Calculated properties

Cs<sub>2</sub>MgGeSe<sub>4</sub> (P4<sub>2</sub>/nnm, no. 134) was studied in HSE06+D3, where its volume of the unit cell (16 atoms) equals 469.3 Å³.
Fe<sub>5</sub>Ni (Cmmm, no. 65) was studied in PBEsol, where its unit cell volume (Z = 2) equals 130.0 Å³.
Within r2SCAN+rVV10, KYCd<sub>2</sub>S<sub>4</sub> (R3m, no. 160) is found to have a volume of the unit cell (hexagonal axes) of 607.7 Å³ and a number of atoms in the cell of 24.
V<sub>3</sub>PtS<sub>3</sub>Se<sub>5</sub> (P3m1, no. 156) was studied in rVV10, where its unit-cell volume equals 247.0 Å³ and its number of atoms in the cell equals 12.
SnPbTe<sub>2</sub> (P4/mmm, no. 123) was studied in LDA, where its volume of the unit cell (Z = 1) equals 125.0 Å³.
Within r2SCAN, GdIrSi (Pnma, no. 62) is found to have a cell volume (12 atoms) of 218.0 Å³ and a volume per atom of 18.17 Å³.
SrCu<sub>5</sub>Te<sub>6</sub> (C2/m, no. 12) was studied in r2SCAN, where its unit cell volume equals 609.2 Å³ and its number of atoms in the cell equals 24.
Within r2SCAN+D3(BJ), BeS (P-3m1) is found to have a unit cell volume of 62.35 Å³ and a number of formula units Z of 2.
γ-MoC was studied in PET-OMAD-S (machine-learned potential), where its volume of the conventional unit cell (2 atoms) equals 20.32 Å³.
Se (C2/c) was studied in rev-vdW-DF2, where its conventional cell volume equals 230.3 Å³ and its number of atoms in the cell equals 8.
Within r2SCAN+U, BaNiF<sub>4</sub> (Cmc2<sub>1</sub>, no. 36) is found to have a unit-cell volume of 349.0 Å³ and a number of formula units Z of 4.
PbGe<sub>5</sub> (P2<sub>1</sub>, no. 4) was studied in PBEsol, where its volume of the unit cell equals 271.6 Å³ and its number of atoms in the cell equals 12.